{"formula": "WSSe", "sg": "Pnnm", "case": "free-standing 2D crystal, 1 layer thick", "xc": "HSE06+D3", "surface electron affinity (EA) [eV]": 3.42}
{"formula": "CdSiAsP (110)", "sg": "I2_12_12_1", "case": "top layer P, then CdSi, from the bulk band edges", "xc": "HSE06", "surface electron affinity (EA) [eV]": 3.72}
{"formula": "BeZn2SeTe2 (11-20)", "sg": "P3m1", "case": "8.2 Å thick", "xc": "HISS", "surface electron affinity (EA) [eV]": 3.01}
{"formula": "Gd2V2O7 (001)", "sg": "C2", "case": "top layer O, then V, from the bulk band edges", "xc": "HSE06", "surface electron affinity (EA) [eV]": 5.41}
{"formula": "As2Se2S (10-14)", "sg": "R-3m", "case": "top layer As, then Se, from the bulk band edges", "xc": "r2SCAN+rVV10", "surface electron affinity (EA) [eV]": 4.45}
{"formula": "Be2Ge2AsP3 (001)", "sg": "C2", "case": "top layer half a plane of As, then Be, from the bulk band edges", "xc": "HSE06", "surface electron affinity (EA) [eV]": 3.56}
{"formula": "Mg2RuH6 (111)", "sg": "Fm-3m", "case": "11.4 Å thick", "xc": "r2SCAN", "surface electron affinity (EA) [eV]": 1.99}
{"formula": "Ba3MgGeN4 (011)", "sg": "Pnna", "case": "top layer Ba, then MgN2, from the bulk band edges", "xc": "HSE06", "surface electron affinity (EA) [eV]": 0.27}
{"formula": "Ba3SrTa2O9 (01-11)", "sg": "P-3m1", "case": "top layer BaO, then Ba, from the bulk band edges", "xc": "r2SCAN", "surface electron affinity (EA) [eV]": -0.15}
{"formula": "ScInS2", "sg": "P63/mmc", "case": "(11-20) surface, 5.5 Å film", "xc": "PBEsol", "surface electron affinity (EA) [eV]": 3.54}
{"formula": "Gd2Si2O7", "sg": "P-1", "case": "(001) surface, ending in O over 2 O, from the bulk band edges", "xc": "r2SCAN", "surface electron affinity (EA) [eV]": 3.16}
{"formula": "Ba3Fe2WO9 (10-10)", "sg": "P6_3mc", "case": "top layer BaO (out of Ba2FeWO2), then 2 O, BaFeWO (out of Ba2FeWO2) and 4 O, from the bulk band edges", "xc": "HSE06", "surface electron affinity (EA) [eV]": 1.64}